Q: What does rVV10 give for rhombohedral GeTiTe₃ (R3̄)?
A: The lattice constant a is 7.008 Å, the lattice constant c is 20.75 Å, the density is 5.682 g/cm³, the mean distance to the nearest neighbour is 2.663 Å and the mean spacing of the layers is 6.916 Å.

Task: estimate the DFT-r2SCAN result for HgZnS2 (Cm).
Answer: static dielectric constant 14.4